Simulation summary

CdInSbTe in #160 by r²SCAN+rVV10 → rms displacement along one axis at 298 K (Cd) 0.154 Å, rms displacement along one axis at 298 K (In) 0.134 Å, rms displacement along one axis at 298 K (Sb) 0.124 Å, rms displacement along one axis at 298 K (Te) 0.131 Å
AlB2-type YB2 in P6/mmm by r²SCAN → rms displacement along one axis at 298 K (Y) 0.055 Å, rms displacement along one axis at 298 K (B) 0.067 Å
KTe3O6F in #148 by r²SCAN → rms displacement along one axis at 298 K (K) 0.152 Å, rms displacement along one axis at 298 K (Te) 0.109 Å, rms displacement along one axis at 298 K (O) 0.138 Å, rms displacement along one axis at 298 K (F) 0.156 Å
calcium iridate (CaIrO3) in #62 by r²SCAN → rms displacement along one axis at 298 K (Ca) 0.079 Å, rms displacement along one axis at 298 K (Ir) 0.053 Å, rms displacement along one axis at 298 K (O) 0.081 Å